Crystal, Symmetry, Theory, Result
magnetite (Fe3O4), -, MACE-MPA-0 (machine-learned potential), unit-cell volume 639.9 Å³; number of formula units Z 8
scandium chromium antimonide ScCr4Sb2, "P42nm, tetragonal", PBE, unit-cell volume 235.1 Å³; number of atoms in the cell 14
rhodium platinum germanide RhPt2Ge2, "P-3m1, trigonal", PBEsol, unit-cell volume 81.43 Å³; number of atoms in the cell 5; volume per atom 16.29 Å³
potassium copper sulfide KCu3S2, "C2/m, monoclinic", r²SCAN+D3, unit-cell volume (Z = 4) 412.8 Å³
SrCuSF, "P4/nmm, tetragonal", r2SCAN, unit-cell volume 134.1 Å³; number of atoms in the cell 8
magnesium cadmium telluride Mg4CdTe5, "R3m, rhombohedral", r2SCAN, unit-cell volume (hexagonal axes) 1023 Å³; number of atoms in the cell 30
ScCuOS, "R-3m, rhombohedral", PBEsol, "unit-cell volume (hexagonal axes, 24 atoms) 318.7 Å³; volume per atom 13.28 Å³"
cobalt palladium silicide Co3PdSi4, "R3, rhombohedral", PBE, "unit-cell volume (hexagonal axes, 24 atoms) 281.6 Å³"
HgTl3Bi intermetallic, "Imm2, orthorhombic", r²SCAN+rVV10, unit-cell volume (10 atoms) 291.1 Å³
Mg3Si9B36C, R3m, r2SCAN, "unit-cell volume (hexagonal axes, Z = 3) 1442 Å³; volume per atom 9.810 Å³"
Mg5Tl, Cm, r2SCAN, unit-cell volume (36 atoms) 847.1 Å³; volume per atom 23.53 Å³
RbCmSe2, "R-3m, rhombohedral", r²SCAN+rVV10, "unit-cell volume (hexagonal axes, 12 atoms) 376.9 Å³; volume per atom 31.41 Å³"
CoAg2Al2 intermetallic, "R3m, rhombohedral", MACE-MPA-0 (machine-learned potential), "unit-cell volume (hexagonal axes, 15 atoms) 229.9 Å³; volume per atom 15.32 Å³"
scandium hafnium titanium nitride Sc6Hf3TiN8, "Cm, monoclinic", PBEsol, unit-cell volume 446.6 Å³; number of atoms in the cell 36; volume per atom 12.40 Å³
Bi3InS6, P21/m, r²SCAN+rVV10, unit-cell volume 502.6 Å³; number of atoms in the cell 20; volume per atom 25.13 Å³
strontium tin sulfide SrSnS2, "Amm2, orthorhombic", rVV10, unit-cell volume (8 atoms) 204.5 Å³
Mg2Te3O8, "C2/c, monoclinic", PBEsol, unit-cell volume (Z = 4) 749.4 Å³
AlTaSe3S, "C2/m, monoclinic", rev-vdW-DF2, unit-cell volume 539.2 Å³; number of atoms in the cell 24; volume per atom 22.47 Å³
lutetium gold nitride Lu2AuN2, "I4/mmm, tetragonal", r2SCAN, unit-cell volume 143.5 Å³; number of formula units Z 2
barium magnesium antimonide BaMg2Sb2, "P-3m1, trigonal", rev-vdW-DF2, unit-cell volume (5 atoms) 166.4 Å³
tantalum tungsten nitride TaWN2, "C2/m, monoclinic", r2SCAN, unit-cell volume (32 atoms) 372.5 Å³
V2Al, I4/mmm, PBEsol, unit-cell volume (6 atoms) 82.91 Å³
potassium copper sulfide KCu5S3, "P2/m, monoclinic", r²SCAN+rVV10, unit-cell volume (Z = 2) 308.3 Å³; volume per atom 17.13 Å³
chalcopyrite AgGaS2, I-42d, SCAN+rVV10, unit-cell volume (Z = 4) 338.5 Å³; volume per atom 21.16 Å³